Simulation summary

orthorhombic Ba1 Cu1 La1 Te3 [#62]; r²SCAN+rVV10 and r²SCAN; ⟨ħω_LO⟩: 17 meV
tetragonal Ag1 Ho1 Te2 [#113]; r²SCAN+rVV10 and r²SCAN; ⟨ħω_LO⟩: 18 meV
rhombohedral Er1 K1 O2 [#166]; r2SCAN meta-GGA; ⟨ħω_LO⟩: 63 meV
delafossite CuScO2 [#166]; r2SCAN meta-GGA; ⟨ħω_LO⟩: 68 meV
cubic Pt1 Se1 Sn1 [#198]; r2SCAN meta-GGA; ⟨ħω_LO⟩: 21 meV
Sb2S3 [C2/m]; r²SCAN+rVV10 and r²SCAN; ⟨ħω_LO⟩: 25 meV
tetragonal Ba5 Bi2 O2 [#123]; r²SCAN+rVV10 and r²SCAN; ⟨ħω_LO⟩: 22 meV